Simulation summary

r2SCAN+rVV10 predicts that orthorhombic lithium aluminum iodide (LiAlI4) [Pmn21, orthorhombic] has a lowest optical vibration at Γ of 26 cm⁻¹ and a highest vibration at Γ, with the longitudinal shift of 370 cm⁻¹.

r2SCAN+U predicts that MgNiF4 [Cmmm] has a calculated least direct gap of 5.26 eV.